Simulation summary

At the DFT (r2SCAN) level, RhScTe (F-43m) (remark: signs depend on the cell's orientation) shows an electronic part of the linear electro-optic coefficient r41 of 7.71 pm/V.
According to r2SCAN and r2SCAN+rVV10, AlAs3In2 (I-4m2) (remark: signs depend on the cell's orientation) has an electronic part of the linear electro-optic coefficient r51 of -2.98 pm/V and an electronic part of the linear electro-optic coefficient r13 of -2.95 pm/V.